| crystal | symmetry | system | functional | remark | result |
|---|---|---|---|---|---|
| RhPd2Al2 | Cmmm | - | r²SCAN | - | E_form -0.9 eV/atom |
| β-Si3N4 | - | (Al_Si–Si_N) defect complex | HSE | - | total magnetization for charge state q = +2 0 μB; total magnetization for charge state q = 0 0 μB; total magnetization for charge state q = -2 0 μB |
| Zn7Pd16Zr6 | Fm-3m, #225 | - | r²SCAN | - | crystallographic density Dx 9.67 g/cm^3; decomposition energy ΔEd (compound minus competing phases) 60 meV/atom; E_coh 4.45 eV/atom; density of states at the Fermi level 0.67 per eV per atom |
| SnY5Si2 | I4/mcm, #140 | - | r²SCAN | - | magnetic moment per atom 0.0 Bohr magnetons per atom |
| Cr2Ga4O9 | P-3c1, #165 | - | r²SCAN+U | - | ⟨V_Bader⟩(Ga) 7.1 Å3; ⟨V_Bader⟩(Cr) 7.7 Å3; ⟨V_Bader⟩(O) 11.3 Å3 |
| WNbGe | P-62m, #189 | - | GGA-PBEsol | without LO-TO splitting | highest phonon wavenumber at q = 0 (without LO–TO splitting) 314 cm⁻¹ |
| Nb2Zr2CN | P4mm, #99 | W_Nb defect (next to 4 C and 1 N), substituted fraction x = 1/8 | GGA-PBEsol | - | DOS within ~0.4 eV of EF 0.733 states/eV per atom |
| C8H23Cl2N3V | Cc, #9 | - | r²SCAN+rVV10 | - | mean net atomic charge of N from Bader analysis -1.13 e; mean net atomic charge of H from Bader analysis 0.06 e; mean net atomic charge of V from Bader analysis 1.81 e; mean net atomic charge of C from Bader analysis 0.20 e; mean net atomic charge of Cl from Bader analysis -0.70 e |